compound & space group & functional & result \\
\hline
PtPdCuSe4 & Imma & DFT (r2SCAN) & absorption cross section per unit volume of a small sphere in water from 400 to 700 nm 18 μm²/μm³; absorption cross section per unit volume of a small sphere in water from 700 to 1350 nm 5.7 μm²/μm³ \\
Sr3P2O2S6 & P-3 & a calculation of effective masses (r²SCAN on HSE06's structure, without spin-orbit coupling) & energy separation to the next band at the valence band maximum 0.30 eV \\
Nb2AsP & Pc & PET-OMAD-S (machine-learned potential) & V/N 16 Å³ per atom \\
PrNiIn4 & Cmcm & DFT (r2SCAN) & average Pr Bader charge 1.38 e; average Ni Bader charge -0.66 e; average In Bader charge -0.18 e \\